Computed values

| formula | space group | functional | result |
|---|---|---|---|
| Sc2RuNi | P4/mmm | r2SCAN meta-GGA | lowest zone-center optical phonon frequency (negative if imaginary) 141.7 cm⁻¹; average linear CTE at room temperature 9.007 ×10⁻⁶ K⁻¹; CTE perpendicular to c at room temperature 8.463 ×10⁻⁶ K⁻¹; c-axis coefficient of thermal expansion (CTE) at room temperature 10.10 ×10⁻⁶ K⁻¹; macroscopic Grüneisen parameter at room temperature 1.483; heat capacity Cp at room temperature 95.12 J/(mol K) |
| Zr2InN | R-3m | DFT (PBEsol) | lowest zone-center optical phonon frequency (negative if imaginary) 90.03 cm⁻¹; average linear CTE at room temperature 8.160 ×10⁻⁶ K⁻¹; macroscopic Grüneisen parameter at room temperature 1.622; heat capacity Cp at room temperature 89.20 J/(mol K); S_298.15 111.28 J/(mol K) |
| Sc2SSe2 | Immm | DFT (PBEsol) | lowest zone-center optical phonon frequency (negative if imaginary) 107.7 cm⁻¹; average linear CTE at room temperature 12.16 ×10⁻⁶ K⁻¹; macroscopic Grüneisen parameter at room temperature 1.082; heat capacity Cp at room temperature 117.55 J/(mol K); S_298.15 159.60 J/(mol K) |
| ordered Si0.875Sn0.125 | I-42m | DFT (PBEsol) | lowest zone-center optical phonon frequency (negative if imaginary) 101.6 cm⁻¹; average linear CTE at room temperature 2.361 ×10⁻⁶ K⁻¹; macroscopic Grüneisen parameter at room temperature 0.376; heat capacity Cp at room temperature 20.66 J/(mol K); S_298.15 22.77 J/(mol K) |
| Al5AsSb4 | I-4m2 | r2SCAN meta-GGA | lowest zone-center optical phonon frequency (negative if imaginary) 54.22 cm⁻¹; average linear CTE at room temperature 3.844 ×10⁻⁶ K⁻¹; macroscopic Grüneisen parameter at room temperature 0.510; heat capacity Cp at room temperature 226.2 J/(mol K); S_298.15 318.9 J/(mol K) |
| LaAgOS | Cmme | r2SCAN meta-GGA | lowest zone-center optical phonon frequency (negative if imaginary) 21.91 cm⁻¹; average linear CTE at room temperature 11.77 ×10⁻⁶ K⁻¹; macroscopic Grüneisen parameter at room temperature 1.422; heat capacity Cp at room temperature 91.44 J/(mol K); S_298.15 129.04 J/(mol K) |
| SrAg2S2 | P-3m1 | r2SCAN meta-GGA | lowest zone-center optical phonon frequency (negative if imaginary) 63.94 cm⁻¹; average linear CTE at room temperature 20.60 ×10⁻⁶ K⁻¹; CTE perpendicular to c at room temperature 21.18 ×10⁻⁶ K⁻¹; c-axis coefficient of thermal expansion (CTE) at room temperature 19.43 ×10⁻⁶ K⁻¹; macroscopic Grüneisen parameter at room temperature 2.102; heat capacity Cp at room temperature 123.95 J/(mol K) |
| TaMo3 | P4/mmm | r2SCAN meta-GGA | lowest zone-center optical phonon frequency (negative if imaginary) 128.6 cm⁻¹; average linear CTE at room temperature 4.905 ×10⁻⁶ K⁻¹; CTE perpendicular to c at room temperature 4.561 ×10⁻⁶ K⁻¹; c-axis coefficient of thermal expansion (CTE) at room temperature 5.594 ×10⁻⁶ K⁻¹; macroscopic Grüneisen parameter at room temperature 1.569; heat capacity Cp at room temperature 94.84 J/(mol K) |
| CaGa2As2 | R-3m | PET-OMAD-S (machine-learned potential) | lowest zone-center optical phonon frequency (negative if imaginary) 71.97 cm⁻¹; average linear CTE at room temperature 10.70 ×10⁻⁶ K⁻¹; CTE perpendicular to c at room temperature 10.30 ×10⁻⁶ K⁻¹; c-axis coefficient of thermal expansion (CTE) at room temperature 11.49 ×10⁻⁶ K⁻¹; macroscopic Grüneisen parameter at room temperature 1.054; heat capacity Cp at room temperature 119.60 J/(mol K) |
| Hf3CN2 | I4/mmm | r2SCAN meta-GGA | lowest zone-center optical phonon frequency (negative if imaginary) 130.3 cm⁻¹; average linear CTE at room temperature 5.755 ×10⁻⁶ K⁻¹; macroscopic Grüneisen parameter at room temperature 1.739; heat capacity Cp at room temperature 118.26 J/(mol K); S_298.15 129.24 J/(mol K) |
| pyrite-type MgSe2 | - | r2SCAN meta-GGA | lowest zone-center optical phonon frequency (negative if imaginary) 82.43 cm⁻¹; average linear CTE at room temperature 12.58 ×10⁻⁶ K⁻¹; macroscopic Grüneisen parameter at room temperature 1.218; heat capacity Cp at room temperature 71.07 J/(mol K); S_298.15 99.69 J/(mol K) |
| ScGa2AlN4 | P2/m | DFT (PBEsol) | lowest zone-center optical phonon frequency (negative if imaginary) 134.3 cm⁻¹; average ε∞ 7.908; average linear CTE at room temperature 10.21 ×10⁻⁶ K⁻¹; macroscopic Grüneisen parameter at room temperature 2.148; heat capacity Cp at room temperature 155.28 J/(mol K); S_298.15 136.56 J/(mol K) |
| IrCu | P4/nmm | r2SCAN meta-GGA | lowest zone-center optical phonon frequency (negative if imaginary) 114.3 cm⁻¹; average linear CTE at room temperature 8.899 ×10⁻⁶ K⁻¹; macroscopic Grüneisen parameter at room temperature 1.994; heat capacity Cp at room temperature 49.06 J/(mol K); S_298.15 67.92 J/(mol K) |
| Sc2RuIr | Fm-3m | DFT (PBEsol) | lowest zone-center optical phonon frequency (negative if imaginary) 157.4 cm⁻¹; average linear CTE at room temperature 8.019 ×10⁻⁶ K⁻¹; macroscopic Grüneisen parameter at room temperature 1.708; heat capacity Cp at room temperature 95.08 J/(mol K); S_298.15 122.72 J/(mol K) |
| CuSn2 | Fm-3m | DFT (PBEsol) | lowest zone-center optical phonon frequency (negative if imaginary) 117.5 cm⁻¹; average linear CTE at room temperature 17.25 ×10⁻⁶ K⁻¹; macroscopic Grüneisen parameter at room temperature 2.046; heat capacity Cp at room temperature 76.26 J/(mol K); S_298.15 133.74 J/(mol K) |
| Ba3SSe2 | Immm | DFT (PBEsol) | lowest zone-center optical phonon frequency (negative if imaginary) 68.41 cm⁻¹; average ε∞ 5.341; average linear CTE at room temperature 13.13 ×10⁻⁶ K⁻¹; macroscopic Grüneisen parameter at room temperature 1.398; heat capacity Cp at room temperature 148.44 J/(mol K); S_298.15 263.40 J/(mol K) |